First-principles data

| compound | space group | functional | remark | result |
|---|---|---|---|---|
| O8 Pb6 Ti1 | P21/c, monoclinic | r2SCAN | - | cell volume (30 atoms) 588.0 Å³; volume per atom 19.60 Å³ |
| Ir2 Zn1 Zr1 | Fm-3m, cubic | PBEsol | - | cell volume (Z = 4) 246.2 Å³; volume per atom 15.39 Å³ |
| tetragonal GeS2 | I-42d | BLYP | - | cell volume 334.6 Å³; number of formula units Z 4 |
| NiO (nickel(II) oxide) | R-3m, rhombohedral | r2SCAN | - | cell volume (hexagonal axes) 54.10 Å³; number of atoms in the cell 6 |
| B1 Co4 Ge1 | Pnma, orthorhombic | r2SCAN | - | cell volume (Z = 4) 246.5 Å³ |
| L10 NiCu | - | PBEsol | - | cell volume 21.59 Å³; number of formula units Z 1 |
| Ba1 I1 O6 Rh1 | P312, trigonal | PBEsol | doubtful: two programs disagree under PBEsol | cell volume 139.9 Å³; number of formula units Z 1 |
| C3 N1 Nb2 Ti2 | Cmmm, orthorhombic | PBEsol | - | cell volume (Z = 2) 165.8 Å³ |